DFT results

Li2O6ReY in R3
functional: r²SCAN
enthalpy of formation: -2.45 eV per atom

Mg3PbSe4 in P-43m
functional: rev-vdW-DF2
mean atomic volume: 30.6 Å3/atom

ordered Ga0.5Al0.5P in P3m1
functional: GGA-PBEsol
cell length a: 3.846 Å
c lattice constant: 6.333 Å
density: 3.247 g/cm³
mean distance to the closest neighbouring atom: 2.359 Å
minimum first-shell coordination distance d_min of Ga: 2.360 Å
largest Ga–ligand distance in the first coordination shell: 2.364 Å

CaLa2Si2Te2 in P-3m1
functional: r²SCAN
density: 5.28 g/cm³
E_hull (compound itself excluded from the hull): 24 meV per atom
cohesion energy: 4.79 eV per atom
DOS at E_F: 0.28 per eV per atom